When monoclinic In2GaAlP4 (Cm, No. 8) is calculated with GFN1-xTB (tight binding), the unit cell volume is 380.9 Å³ and the number of formula units Z is 2.
We ran r2SCAN on tetragonal Nb2V2N5 (I41/a, No. 88) and found that its unit-cell volume (72 atoms) is 744.5 Å³.
When HfTaC (Pnma) is calculated with revTPSS, the conventional cell volume (Z = 4) is 176.9 Å³.
When half-Heusler YPtSb is calculated with PBE, the unit cell volume is 289.5 Å³, the number of atoms in the cell is 12 and the volume per atom is 24.12 Å³.